compound & space group & method & local spin moment on Gd [Bohr magnetons] \\
\hline
GdIn3 & No. 221 & r2SCAN+D3 & 7.22 \\